DFT results

1. Hf2MoO8Ti (space group C222): PET-OMat-S (machine-learned potential) volume of the unit cell (Z = 2) 320.8 Å³, volume per atom 13.37 Å³
2. BaSr$_{3}$Pd (space group Cmc2$_{1}$): PBEsol cell volume (20 atoms) 904.9 Å³
3. InGa$_{3}$N$_{2}$As$_{2}$ (space group Pm): PBE unit-cell volume 147.8 Å³, number of formula units Z 1, volume per atom 18.47 Å³
4. Li$_{2}$CdSnS$_{4}$ (space group I$\bar{4}$2m): MACE-MPA-0+D3(BJ) (machine-learned potential) volume of the unit cell (16 atoms) 352.5 Å³
5. Be8HfSc3 (space group Fmmm): PET-MAD-S 1.6 (machine-learned potential) unit-cell volume (Z = 4) 667.8 Å³
6. SrSeO4 (space group Ia-3d): PBEsol cell volume V 2220 Å³, number of atoms in the cell 144, volume per atom 15.42 Å³
7. AgAsO$_{2}$ (space group C2): HSE06 unit-cell volume 276.0 Å³, number of formula units Z 4
8. Cu$_{2}$ZnGeTe$_{4}$ (space group C2): r2SCAN unit-cell volume (16 atoms) 435.1 Å³
9. Mg3CdH2F6 (space group C2/m): PBEsol unit cell volume 289.5 Å³, number of formula units Z 2
10. BaMgSi (space group P4/nmm): r2SCAN unit cell volume 169.5 Å³, number of formula units Z 2
11. Mo3ReS8 (space group Pmm2): r2SCAN+D3(BJ) unit-cell volume (Z = 1) 214.0 Å³
12. TiNiSb (space group F-43m): PBEsol unit cell volume 202.6 Å³, number of formula units Z 4
13. ThTe$_{2}$ (space group Pnma): r2SCAN+D4 unit-cell volume (Z = 4) 379.6 Å³
14. CaMgSe2 (space group P4/mmm): WC unit-cell volume 92.19 Å³, number of formula units Z 1
15. Sn(TeO$_{3}$)$_{2}$ (space group P$\bar{3}$): r2SCAN cell volume V 157.9 Å³, number of formula units Z 1
16. BaSrRh2Si2 (space group P4mm, no. 99): r2SCAN+rVV10 unit cell volume (6 atoms) 155.9 Å³, volume per atom 25.99 Å³
17. YLu2ScO6 (space group P1): r2SCAN unit cell volume 272.1 Å³, number of atoms in the cell 20, volume per atom 13.61 Å³
18. Mn$_{2}$F$_{3}$ (space group P$\bar{3}$m1): r2SCAN+U volume of the unit cell 140.9 Å³, number of formula units Z 2
19. Pb$_{4}$CdSe$_{2}$Te$_{3}$ (space group R3m): rev-vdW-DF2 unit cell volume (hexagonal axes) 928.3 Å³, number of formula units Z 3
20. Mg2SiSe4 (space group Fd-3m): PET-MAD-S 1.6 (machine-learned potential) unit cell volume (Z = 8) 1240 Å³
21. AuSe (space group C2/m): r2SCAN cell volume 200.4 Å³, number of atoms in the cell 8, volume per atom 25.05 Å³
22. In$_{3}$Ga$_{2}$P$_{2}$As$_{3}$ (space group Imm2): PET-OMat-S (machine-learned potential) cell volume (20 atoms) 518.3 Å³
23. W4SiGe7 (space group Imm2): HSE06 cell volume V 353.8 Å³, number of atoms in the cell 24, volume per atom 14.74 Å³
24. SrLa$_{3}$W$_{3}$ReN$_{12}$ (space group R3): r2SCAN unit cell volume (hexagonal axes) 779.4 Å³, number of formula units Z 3
25. BeSnSb2 (space group I-42d): PET-OMAD-S (machine-learned potential) volume of the conventional unit cell (16 atoms) 439.4 Å³, volume per atom 27.46 Å³
26. ScTiN$_{2}$ (space group I4$_{1}$/amd): r2SCAN volume of the unit cell (Z = 4) 165.1 Å³
27. CsNi$_{2}$F$_{6}$ (space group Fd$\bar{3}$m): r2SCAN+U conventional cell volume 1048 Å³, number of atoms in the cell 72
28. Sr$_{2}$TeI$_{2}$ (space group P$\bar{3}$m1): r2SCAN+rVV10 unit-cell volume (5 atoms) 209.7 Å³
29. Cd$_{3}$STe$_{2}$ (space group Cm): r2SCAN unit cell volume (24 atoms) 761.4 Å³
30. Ti$_{4}$Ni$_{7}$AgAl$_{4}$ (space group P$\bar{4}$3m): vdW-DF2 conventional cell volume (16 atoms) 224.2 Å³
31. wurtzite GaAs (space group P6$_{3}$mc): PBEsol+D3(BJ) cell volume V (4 atoms) 89.81 Å³, volume per atom 22.45 Å³
32. Sc$_{4}$Rh$_{2}$Pt (space group R$\bar{3}$m): r2SCAN conventional cell volume (hexagonal axes, Z = 3) 395.0 Å³, volume per atom 18.81 Å³